First-principles data

formula, space group, functional, result
Cu2Nb2O7, C2/c, r2SCAN+U, cell volume V (Z = 4) 601.5 Å³; volume per atom 13.67 Å³
Ga3Al2Sb5, R3m, MACE-MPA-0 (machine-learned potential), unit cell volume (hexagonal axes) 895.5 Å³; number of formula units Z 3; volume per atom 29.85 Å³
Ta2NbPO10, Pm, DFT (PBE), unit cell volume 186.7 Å³; number of atoms in the cell 14; volume per atom 13.33 Å³
tellurium (Te), Fmmm, optB86b-vdW, unit cell volume 248.3 Å³; number of atoms in the cell 8
Sr2FeH5, I4/mmm, r2SCAN meta-GGA, cell volume 403.2 Å³; number of atoms in the cell 32; volume per atom 12.60 Å³
LiMg14InSeS15, P2/m, HSE06 hybrid DFT, unit-cell volume 571.2 Å³; number of formula units Z 1; volume per atom 17.85 Å³
Ni3Fe, R-3m, EAM (force field), "unit cell volume (hexagonal axes, Z = 3) 132.6 Å³"
SnBeSeTe, P6_3mc, r2SCAN+rVV10, unit cell volume 213.9 Å³; number of formula units Z 2
CuIn2AsSe2, I-4m2, DFT (PBEsol), volume of the unit cell (12 atoms) 305.2 Å³
Nb3V3AlSn, R3, OFR2, unit cell volume (hexagonal axes) 385.4 Å³; number of formula units Z 3
Mg4NbS4O, Cm, DFT (PBEsol), unit cell volume (20 atoms) 311.2 Å³
AgGaNb2S5, Pmn2_1, r2SCAN+rVV10, volume of the conventional unit cell 680.0 Å³; number of atoms in the cell 36
HfPtNiGa, F-43m, SOGGA, volume of the unit cell 237.8 Å³; number of formula units Z 4; volume per atom 14.86 Å³
ordered Cd0.5Zn0.5O, P3m1, DFT (PBEsol), volume of the unit cell (4 atoms) 55.75 Å³
alpha-lithium gallate, -, r2SCAN meta-GGA, "conventional cell volume (hexagonal axes, 12 atoms) 105.5 Å³; volume per atom 8.790 Å³"
Be3HgS4, P-43m, r2SCAN meta-GGA, unit cell volume 136.5 Å³; number of atoms in the cell 8; volume per atom 17.06 Å³